DFT results

Q: What does r2SCAN give for monoclinic Mg3PdIn (C2/m)?
A: The unscreened free-electron (Drude) plasma energy is 5.03 eV, the smallest principal Drude plasma energy ħω_p is 4.23 eV, the ħω of the lowest plasmon is 11.29 eV, the localised surface plasmon Q factor (−ε1/ε2) for 633 nm light is 0.37, the solar absorptivity of the opaque material is 30 % and the luminous transmittance of a 10 nm thick film is 19 %.

Q: What does r2SCAN give for orthorhombic LaYAu2 (Amm2)?
A: The density is 10.03 g/cc, the energy above the lowest-energy combination of other phases is 20 meV per atom, the atomization energy per atom is 4.63 eV per atom and the electronic DOS g(EF) is 0.63 per eV per atom.

Task: estimate the r2SCAN+rVV10 result for Ca2Au10Bi3 (R3m).
Answer: G-modulus 28 GPa and E-modulus 77 GPa

Q: What does HSE06 give for trigonal HgTe (P3221)?
A: The computed band gap is 1.0 eV.
When HgTe (F-43m) is measured, the band gap is 0.0 eV (300 K).

Q: What does HISS give for orthorhombic ordered CaSn2Se0.5S2.5 (Cmmm)?
A: The V/N is 25 Å^3/atom.

Q: What does PBEsol give for triclinic YLu5WO12 (P1)?
A: The heat of formation is -3.4 eV per atom.

Q: What does HSE06 give for Y2RhTa3O6F12 (P-3)?
A: The computed direct band gap is 4.69 eV and the computed band-gap energy (incl. SOC) is 4.65 eV.

Q: What does r2SCAN+U shifted to the HSE06 gap give for Mn3WO6 (R3)?
A: The static index of refraction (electronic only) is 2.24, the high-frequency dielectric constant is 5.04, the 589 nm refractive index is 2.38, the optical birefringence (λ → ∞) is 0.043, the optical birefringence at 589 nm is 0.043 and the Abbe coefficient is 11.